DFT results

Within r2SCAN+rVV10, Ba2Cd2Bi3 in C2/m, #12 is found to have a rigidity modulus of 20 GPa and a Young's modulus E of 50 GPa.

Y5Sb4S in I4/m was studied in r2SCAN meta-GGA, where its rigidity modulus equals 43 GPa and its Young's modulus E equals 107 GPa.

Within r2SCAN meta-GGA, LiMgBN2 in I-4m2, #119 is found to have a rigidity modulus of 26 GPa and a Young's modulus E of 70 GPa.

Within r2SCAN+U, MgNiPdO4 in P2/m, #10 is found to have a rigidity modulus of 75 GPa and a Young's modulus E of 190 GPa.

CaPd6Sn4 in P-6m2, #187 was studied in r2SCAN meta-GGA, where its rigidity modulus equals 22.2 GPa, its Young's modulus E equals 62.6 GPa, its ν equals 0.41, its crystal density equals 9.05 g/cc, its bulk modulus equals 117 GPa and its A^U equals 0.37.

Y5Pt4 in Pnma was studied in r2SCAN meta-GGA, where its rigidity modulus equals 18.2 GPa, its Young's modulus E equals 51.4 GPa, its ν equals 0.41, its crystal density equals 9.79 g/cc, its bulk modulus equals 93.1 GPa and its A^U equals 0.46.

Within r2SCAN meta-GGA, Co3Pt in Pmmn, #59 is found to have a rigidity modulus of 96.6 GPa, a Young's modulus E of 254 GPa, a ν of 0.32, a crystal density of 12.9 g/cc, a bulk modulus of 231 GPa and an A^U of 0.22.

Within r2SCAN meta-GGA, MgPd3O7 in R-3 is found to have a rigidity modulus of 38 GPa and a Young's modulus E of 101 GPa.

C12H12N2O16Yb2 in P-1 was studied in r2SCAN+rVV10, where its rigidity modulus equals 17.0 GPa, its Young's modulus E equals 44.1 GPa, its ν equals 0.30, its crystal density equals 3.10 g/cc, its bulk modulus equals 27.6 GPa and its A^U equals 5.0.

Y6C2N in C2/m, #12 was studied in r2SCAN+rVV10, where its rigidity modulus equals 32 GPa and its Young's modulus E equals 83 GPa.

Within r2SCAN+U, Ca3Fe7Si6O24 in C2, #5 is found to have a rigidity modulus of 77 GPa and a Young's modulus E of 198 GPa.

Within r2SCAN meta-GGA, Ca2ZnSn3 in P63/mmc, #194 is found to have a rigidity modulus of 27.5 GPa, a Young's modulus E of 68.2 GPa, a ν of 0.24, a crystal density of 5.03 g/cc, a bulk modulus of 39.4 GPa and an A^U of 0.61.

Li2Mn3TiO8 in C2/m was studied in r2SCAN+U, where its rigidity modulus equals 67 GPa and its Young's modulus E equals 170 GPa.

Within r2SCAN+rVV10, ordered PbSe0.75S0.25 in P4/mmm, #123 is found to have a rigidity modulus of 31 GPa and a Young's modulus E of 78 GPa.

Cd3Te2S in Imm2, #44 was studied in r2SCAN+rVV10, where its rigidity modulus equals 14 GPa and its Young's modulus E equals 39 GPa.

Within r2SCAN meta-GGA, Ta5Pd in Cmmm, #65 is found to have a rigidity modulus of 65.1 GPa, a Young's modulus E of 177 GPa, a ν of 0.36, a crystal density of 16.1 g/cc, a bulk modulus of 208 GPa and an A^U of 0.23.

Within r2SCAN meta-GGA, CsLiZrS3 in Cmcm, #63 is found to have a rigidity modulus of 26.0 GPa, a Young's modulus E of 63.3 GPa, a ν of 0.22, a crystal density of 3.67 g/cc, a bulk modulus of 34.8 GPa and an A^U of 1.1.

Within r2SCAN meta-GGA, CsHf2(AsO4)3 in R-3c, #167 is found to have a rigidity modulus of 44.6 GPa, a Young's modulus E of 115 GPa, a ν of 0.30, a crystal density of 5.15 g/cc, a bulk modulus of 88.4 GPa and an A^U of 1.4.

Within r2SCAN meta-GGA, YPt2Ga in P63/mmc, #194 is found to have a rigidity modulus of 47.0 GPa, a Young's modulus E of 127 GPa, a ν of 0.35, a crystal density of 12.2 g/cc, a bulk modulus of 140 GPa and an A^U of 0.28.

BaLa3Cu2N4 in Amm2, #38 was studied in r2SCAN meta-GGA, where its rigidity modulus equals 47 GPa and its Young's modulus E equals 122 GPa.

Zr2Nb2Au in I4/mmm was studied in r2SCAN meta-GGA, where its rigidity modulus equals 44.2 GPa, its Young's modulus E equals 120 GPa, its ν equals 0.36, its crystal density equals 9.59 g/cc, its bulk modulus equals 142 GPa and its A^U equals 0.14.

Within r2SCAN meta-GGA, Ti2ZnO in P63/mmc, #194 is found to have a rigidity modulus of 88.9 GPa and a Young's modulus E of 224 GPa.

CrFe2Ir in I4/mmm, #139 was studied in r2SCAN meta-GGA, where its rigidity modulus equals 80.2 GPa, its Young's modulus E equals 209 GPa, its ν equals 0.30, its crystal density equals 11.4 g/cc, its bulk modulus equals 175 GPa and its A^U equals 1.5.

BaCu2O4 in I41/a, #88 was studied in r2SCAN meta-GGA, where its rigidity modulus equals 31.7 GPa, its Young's modulus E equals 87.2 GPa, its ν equals 0.37, its crystal density equals 5.87 g/cc, its bulk modulus equals 110 GPa and its A^U equals 2.1.